DFT results

## AsCsO8P2 [No. 147]
r2SCAN results
closest P–O contact distance: 1.48 Å
closest As–O contact distance: 1.82 Å
closest Cs–O contact distance: 3.10 Å

## C8H12Ag2N4O6S [C2/c]
r²SCAN+rVV10 results
closest O–H contact distance: 0.98 Å
closest C–H contact distance: 1.08 Å
closest C–N contact distance: 1.34 Å
closest O–S contact distance: 1.49 Å
closest Ag–N contact distance: 2.16 Å

## Ti<sub>3</sub>Bi<sub>6</sub>TeO<sub>18</sub> [P1]
r2SCAN results
closest Ti–O contact distance: 1.73 Å
closest Te–O contact distance: 1.89 Å
closest Bi–O contact distance: 2.19 Å

## Sn<sub>5</sub>In<sub>2</sub>Ba<sub>5</sub> [C2/m]
r2SCAN results
closest In–Sn contact distance: 2.94 Å
nearest-neighbour Sn–Sn distance: 3.34 Å
closest Ba–In contact distance: 3.43 Å
closest Ba–Sn contact distance: 3.52 Å

## AgKB<sub>2</sub>Br<sub>8</sub> [R-3]
r²SCAN+rVV10 results
closest B–Br contact distance: 2.01 Å
closest Ag–Br contact distance: 2.88 Å
closest K–Br contact distance: 3.57 Å

## Mn2SnO4 [Imma]
r²SCAN+U results
closest Sn–O contact distance: 2.04 Å
closest Mn–O contact distance: 2.05 Å

## EuLi<sub>2</sub>GeO<sub>4</sub> [I-42m]
r2SCAN results
closest Ge–O contact distance: 1.77 Å
closest Li–O contact distance: 2.01 Å
closest Eu–O contact distance: 2.49 Å

## Ga<sub>2</sub>Y<sub>2</sub>Si [C2/m]
r2SCAN results
nearest-neighbour Ga–Ga distance: 2.36 Å
closest Ga–Si contact distance: 2.41 Å
closest Y–Ga contact distance: 2.96 Å
closest Y–Si contact distance: 3.00 Å

## V<sub>3</sub>K<sub>5</sub>F<sub>14</sub> [Cccm]
r²SCAN+U results
closest V–F contact distance: 1.91 Å
closest K–F contact distance: 2.55 Å

## Zn<sub>6</sub>TiZr [P-6m2]
r2SCAN results
nearest-neighbour Zn–Zn distance: 2.68 Å
closest Ti–Zn contact distance: 2.73 Å
closest Zr–Zn contact distance: 2.78 Å

## KAmS2 [R-3m]
r²SCAN+rVV10 results
closest Am–S contact distance: 2.80 Å
closest K–S contact distance: 3.20 Å

## Pr5Ru2O12 [C2/m]
r2SCAN results
closest Ru–O contact distance: 1.94 Å
closest Pr–O contact distance: 2.40 Å

## Re<sub>2</sub>HgO<sub>8</sub> [P-3]
r²SCAN+rVV10 results
closest Re–O contact distance: 1.70 Å
closest Hg–O contact distance: 2.30 Å

## MgZrP2 [R-3m]
r2SCAN results
closest Zr–P contact distance: 2.66 Å
closest Mg–P contact distance: 2.69 Å

## SnGa<sub>4</sub>Mg [P-1]
r2SCAN results
nearest-neighbour Ga–Ga distance: 2.57 Å
closest Mg–Ga contact distance: 2.74 Å
closest Ga–Sn contact distance: 2.83 Å

## BiIn<sub>3</sub> [P4/mmm]
r²SCAN+rVV10 results
closest In–Bi contact distance: 3.39 Å
nearest-neighbour In–In distance: 3.39 Å

## RuUCd<sub>2</sub>O<sub>8</sub> [Cmmm]
r2SCAN results
closest Ru–O contact distance: 1.77 Å
closest U–O contact distance: 1.96 Å
closest Cd–O contact distance: 2.23 Å

## YbLiBO<sub>3</sub> [P2<sub>1</sub>/c]
r2SCAN results
closest B–O contact distance: 1.38 Å
closest Li–O contact distance: 1.93 Å
closest Yb–O contact distance: 2.37 Å

## Mn<sub>3</sub>V<sub>13</sub> [Amm2]
r2SCAN results
closest V–Mn contact distance: 2.53 Å

## TlCdO<sub>5</sub>P [C2/c]
r2SCAN results
closest P–O contact distance: 1.54 Å
closest Tl–O contact distance: 2.04 Å
closest Cd–O contact distance: 2.11 Å

## ZnCaO<sub>2</sub> [Pnma]
r2SCAN results
closest Zn–O contact distance: 1.95 Å
closest Ca–O contact distance: 2.39 Å

## CaCuGaGe2 [I-4m2]
r2SCAN results
nearest-neighbour Ge–Ge distance: 2.46 Å
closest Cu–Ge contact distance: 2.52 Å
closest Ga–Ge contact distance: 2.52 Å
closest Ca–Ge contact distance: 3.25 Å

## Au<sub>3</sub>Y<sub>2</sub>La<sub>3</sub> [Immm]
r2SCAN results
closest Y–Au contact distance: 2.96 Å
closest La–Au contact distance: 3.21 Å

## Au<sub>2</sub>AgBaSi [P4/mmm]
r2SCAN results
closest Ag–Si contact distance: 2.45 Å
closest Au–Si contact distance: 2.50 Å
closest Ba–Au contact distance: 3.50 Å

## Zn<sub>2</sub>Ni<sub>4</sub>La<sub>3</sub> [C2/m]
r2SCAN results
closest Ni–Zn contact distance: 2.44 Å
closest La–Ni contact distance: 2.75 Å

## AgTi<sub>2</sub>C [P6<sub>3</sub>/mmc]
r2SCAN results
closest Ti–C contact distance: 2.10 Å
closest Ti–Ag contact distance: 2.95 Å

## tetragonal CrSrO<sub>3</sub> [P4/mmm]
r²SCAN+U results
closest Cr–O contact distance: 1.86 Å
closest Sr–O contact distance: 2.68 Å

## Ho<sub>2</sub>CuGe<sub>4</sub>O<sub>12</sub> [P-1]
r2SCAN results
closest Ge–O contact distance: 1.73 Å
closest Cu–O contact distance: 1.95 Å
closest Ho–O contact distance: 2.23 Å

## Sc<sub>8</sub>C<sub>3</sub>O<sub>4</sub>N [R-3m]
r2SCAN results
closest Sc–C contact distance: 2.23 Å
closest Sc–N contact distance: 2.24 Å
closest Sc–O contact distance: 2.30 Å

## TaMo2Te4Se2 [R3m]
r²SCAN+rVV10 results
closest Ta–Se contact distance: 2.61 Å
closest Mo–Te contact distance: 2.71 Å

## KCeVCl6 [P-31c]
r²SCAN+U+rVV10 results
closest V–Cl contact distance: 2.51 Å
closest Ce–Cl contact distance: 2.76 Å
closest K–Cl contact distance: 3.07 Å

## Pd<sub>6</sub>MgAs [P4/mmm]
r2SCAN results
closest Mg–Pd contact distance: 2.76 Å
closest Pd–As contact distance: 2.76 Å
nearest-neighbour Pd–Pd distance: 2.76 Å